P63/mmc Tl(10-10) on P21 HfZrO4(001) [ferroelectric hafnia (100)] was studied in r²SCAN+rVV10, where its d_min (film–substrate) equals 2.87 Å and its interfacial dipole energy equals -0.451 eV.
Within r²SCAN+rVV10, the FePt(001) (P4/mmm)/BaO(100) (Fm-3m) interface is found to have a d_min (film–substrate) of 1.98 Å and an interfacial dipole energy of 3.48 eV.
the Ir3Si(101) (I4/mcm)/CdBr2(0001) (P6_3mc) [4H polytype] interface was studied in r²SCAN+rVV10, where its d_min (film–substrate) equals 2.85 Å and its interfacial dipole energy equals 0.83 eV.
I41md NbAs(101) on F-43m CdSe(110) was studied in r²SCAN+rVV10, where its d_min (film–substrate) equals 2.62 Å and its interfacial dipole energy equals -0.18 eV.
the Nb(100) (Im-3m)/NiSi3P4(100) (I-42m) interface was studied in r²SCAN+rVV10, where its d_min (film–substrate) equals 2.40 Å and its interfacial dipole energy equals -1.16 eV.
Within r²SCAN+rVV10, the Mo2N(101) (I4_1/amd)/ZrO2(210) (Pca2_1) interface is found to have a d_min (film–substrate) of 2.11 Å and an interfacial dipole energy of 0.394 eV.
the HfSi2(001) (Cmcm)/GdAlO3(001) (Pnma) interface was studied in r²SCAN+rVV10, where its d_min (film–substrate) equals 2.05 Å and its interfacial dipole energy equals 0.73 eV.
the VIr3(110) (Pm-3m)/PbSe(110) (Fm-3m) interface was studied in r²SCAN+rVV10, where its d_min (film–substrate) equals 2.48 Å.